{"compound": "CoCuPt8", "space_group": "Cmmm", "method": "DFT-r2SCAN", "volume of the conventional unit cell [Å³]": 292.0, "number of atoms in the cell": 20, "volume per atom [Å³]": 14.60}